First-principles data

## Mg$_2$Bi$_3$As (magnesium bismuth arsenide) [C2, no. 5]
HSE results
unit-cell volume: 368.2 Å³
number of atoms in the cell: 12
volume per atom: 30.69 Å³

## ordered MgIn$_{0.5}$Ga$_{1.5}$ [Cmmm, no. 65]
r²SCAN results
unit-cell volume: 234.8 Å³
number of atoms in the cell: 12

## Ta2NbMo3 [I4/mmm]
r²SCAN results
unit-cell volume (Z = 4): 400.3 Å³

## MgTe (magnesium telluride) [R3m, no. 160]
PET-OMat-S (machine-learned potential) results
unit-cell volume (hexagonal axes): 621.4 Å³
number of formula units Z: 9

## MnRu$_3$Ga$_4$ intermetallic [Im$\bar{3}$m, no. 229]
r²SCAN results
unit-cell volume (16 atoms): 217.4 Å³

## Cs$_2$PdBr$_3$Cl [Amm2, no. 38]
PET-MAD-S 1.6+D3(BJ) (machine-learned potential) results
unit-cell volume (Z = 2): 554.9 Å³

## GeSi$_2$N$_4$ [I$\bar{4}$2d, no. 122]
GFN1-xTB (tight binding) results
unit-cell volume (Z = 4): 305.4 Å³

## Be$_6$NiO$_8$ (beryllium nickel oxide) [Fm$\bar{3}$m, no. 225]
PBEsol+U results
unit-cell volume (60 atoms): 393.2 Å³

## InAl$_2$As$_2$Sb [Imm2, no. 44]
HSE results
unit-cell volume: 319.8 Å³
number of atoms in the cell: 12

## MgHgSe$_2$ (magnesium mercury selenide) [I$\bar{4}$2d, no. 122]
SevenNet-0 (machine-learned potential) results
unit-cell volume: 463.3 Å³
number of formula units Z: 4

## Hf$_3$Zn intermetallic [Pm$\bar{3}$m, no. 221]
SG4 results
unit-cell volume: 77.10 Å³
number of atoms in the cell: 4

## LiTiPt$_2$ intermetallic [I4/mmm, no. 139]
r²SCAN results
unit-cell volume: 113.4 Å³
number of formula units Z: 2
volume per atom: 14.17 Å³

## RuPt intermetallic [P4/nmm, no. 129]
r²SCAN results
unit-cell volume: 57.56 Å³
number of atoms in the cell: 4

## Cd$_2$Hg$_2$S$_3$Se [P3m1, no. 156]
GGA-PBE results
unit-cell volume: 219.1 Å³
number of formula units Z: 1

## BaAgP (barium silver phosphide) [Cmcm, no. 63]
r2SCAN+rVV10 results
unit-cell volume (Z = 4): 308.5 Å³

## Sn (elemental tin) [Imma, no. 74]
CHGNet 0.3.0 (machine-learned potential) results
remark: doubtful
unit-cell volume (4 atoms): 119.4 Å³